CuCrP2O8 (space group P21/m)
functional: r2SCAN+U
mean phonon frequency (Cu): 217 cm-1
mean phonon frequency (Cr): 304 cm-1
mean phonon frequency (P): 605 cm-1
mean phonon frequency (O): 517 cm-1

SnHgCu2SeS3 (space group Cm)
functional: r²SCAN
mean phonon frequency: 165 cm-1
Debye temperature of the mean phonon frequency: 316 K
widest phonon gap: 40 cm-1
zero point energy: 30.7 meV/atom
isochoric specific heat at 298 K: 0.300 J/(g K)

Nb2Ru3Sn2 (space group R3m)
functional: r²SCAN
mean phonon frequency (Nb): 180 cm-1
mean phonon frequency (Ru): 185 cm-1
mean phonon frequency (Sn): 159 cm-1

RaNb2O6 (space group P21/c)
functional: r²SCAN
mean phonon frequency (Ra): 73 cm-1
mean phonon frequency (Nb): 254 cm-1
mean phonon frequency (O): 419 cm-1

SnAu2BaSe3S (space group P1)
functional: r2SCAN+rVV10
mean phonon frequency (Ba): 65 cm-1
mean phonon frequency (Au): 73 cm-1
mean phonon frequency (Sn): 141 cm-1
mean phonon frequency (Se): 145 cm-1
mean phonon frequency (S): 236 cm-1

GaCaSrGeN (space group P21/m)
functional: r²SCAN
mean phonon frequency (Sr): 115 cm-1
mean phonon frequency (Ca): 190 cm-1
mean phonon frequency (Ga): 183 cm-1
mean phonon frequency (Ge): 145 cm-1
mean phonon frequency (N): 387 cm-1

FeGaF6 (space group R-3)
functional: r2SCAN+U
mean phonon frequency (Fe): 283 cm-1
mean phonon frequency (Ga): 258 cm-1
mean phonon frequency (F): 317 cm-1

Mg2Te3O8 (space group C2/c)
functional: r²SCAN
mean phonon frequency (Mg): 311 cm-1
mean phonon frequency (Te): 184 cm-1
mean phonon frequency (O): 437 cm-1

cadmium sulfide (CdS) (space group P63mc)
functional: r2SCAN+rVV10
mean phonon frequency (Cd): 99 cm-1
mean phonon frequency (S): 251 cm-1

BeSiAsP (space group Cc)
functional: r²SCAN
mean phonon frequency (Be): 500 cm-1
mean phonon frequency (Si): 361 cm-1
mean phonon frequency (As): 189 cm-1
mean phonon frequency (P): 318 cm-1

Heusler GaTaNi2
functional: r²SCAN
mean phonon frequency (Ni): 141 cm-1
mean phonon frequency (Ta): 130 cm-1
mean phonon frequency (Ga): 175 cm-1

sodium vanadium fluoride (NaVF4) (space group P21/c)
functional: r2SCAN+U
mean phonon frequency (Na): 188 cm-1
mean phonon frequency (V): 325 cm-1
mean phonon frequency (F): 296 cm-1